DFT results

When PdSi in Pm-3m is calculated with PBEsol+DMFT, the electronic specific heat coefficient is 1.652 mJ/(mol K²).
We ran PBEsol+DMFT on B20 RhSi and found that its electronic specific heat coefficient is 0.758 mJ/(mol K²).
We ran PBEsol+DMFT on VSnS₄ in P-3m1 and found that its electronic specific heat coefficient is 39.198 mJ/(mol K²).
We ran PBEsol+DMFT on CdRhSr₂N in P4/mmm and found that its electronic specific heat coefficient is 4.570 mJ/(mol K²).
We ran PBEsol+DMFT on Ni₂Co₃IrRu₂ in Pmmm and found that its electronic specific heat coefficient is 83.68 mJ/(mol K²).
We ran PBEsol+DMFT on Ga₃TiN₄ in Pm-3m and found that its electronic specific heat coefficient is 7.936 mJ/(mol K²).
We ran PBEsol+DMFT on Ni2CuAl3 in P-3m1 and found that its electronic specific heat coefficient is 3.876 mJ/(mol K²).
We ran PBEsol+DMFT on V5Se4 in I4/m (at 12 GPa) and found that its electronic specific heat coefficient is 18.963 mJ/(mol K²).
We ran PBEsol+DMFT on Ti₃Ge in Pm-3n and found that its electronic specific heat coefficient is 18.128 mJ/(mol K²).
When Co₅IrMo₂ in Amm2 (shear strain of +2.25% between the [010] and [100] directions) is calculated with PBEsol+DMFT, the electronic specific heat coefficient is 36.232 mJ/(mol K²).
When the (110) surface plane of Zn₄Ru in I4/m (4.4 Å slab) is calculated with PBEsol+DMFT, the electronic specific heat coefficient is 8.930 mJ/(mol K²).
We ran PBEsol+DMFT on the (100) surface plane of NiPt₃ in I4/mmm (7.7 Å slab) and found that its electronic specific heat coefficient is 22.028 mJ/(mol K²).
When FeLa₃C₃ in Cmcm is calculated with PBEsol+DMFT, the electronic specific heat coefficient is 14.308 mJ/(mol K²).
When Fe in Fm-3m is calculated with PBEsol+DMFT, the electronic specific heat coefficient is 7.247 mJ/(mol K²). Measurements on Fe (α, Im-3m) find a Sommerfeld coefficient of 4.98 mJ/(mol K²) (low-temperature specific heat).
We ran PBEsol+DMFT on Ti5Co3Al2 in P4/mmm and found that its electronic specific heat coefficient is 40.09 mJ/(mol K²).
When Ti₄GeSiC₂ in P-6m2 is calculated with PBEsol+DMFT, the electronic specific heat coefficient is 8.792 mJ/(mol K²).
We ran PBEsol+DMFT on HfTiAu2 in P4mm and found that its electronic specific heat coefficient is 5.328 mJ/(mol K²).
We ran PBEsol+DMFT on Co₃V in R-3m and found that its electronic specific heat coefficient is 10.468 mJ/(mol K²).
When Pd₅Ni in P-62m is calculated with PBEsol+DMFT, the electronic specific heat coefficient is 45.900 mJ/(mol K²).
We ran PBEsol+DMFT on Ni₃Pt in P6₃/mmc and found that its electronic specific heat coefficient is 46.44 mJ/(mol K²).
We ran PBEsol+DMFT on FeCo4Ge in C2/m and found that its electronic specific heat coefficient is 69.42 mJ/(mol K²).
We ran PBEsol+DMFT on Mo₅W₃ in P4/mmm and found that its electronic specific heat coefficient is 10.688 mJ/(mol K²).
We ran PBEsol+DMFT on BaRuN in P42/mmc and found that its electronic specific heat coefficient is 9.921 mJ/(mol K²).
When the (001) surface plane of Al₈Rh₂Fe in Immm (16.0 Å slab) is calculated with PBEsol+DMFT (remark: not the ground state), the electronic specific heat coefficient is 16.69 mJ/(mol K²).